Calculated properties

Nb2FePd [P4/mmm, No. 123] | r2SCAN | net moment 0.4 μB per atom
ZrCoIrSn [F-43m] | r2SCAN | net moment 0.5 μB per atom
MnNi12Sn3 [P4/mmm, No. 123] | r2SCAN | net moment 0.4 μB per atom
MgNpCl6 [R-3] | r2SCAN+rVV10 | net moment 0.4 μB per atom
MgCdCo2Te4 [I-4m2] | PBEsol | net moment 0.1 μB per atom
Mn3Pt12Sn [P4/mmm, No. 123] | r2SCAN | net moment 0.9 μB per atom
K3Ag2PbF9 [P-3m1] | r2SCAN | net moment 0.0 μB per atom
Y5Rh2Ga [I4/mcm] | r2SCAN | net moment 0.1 μB per atom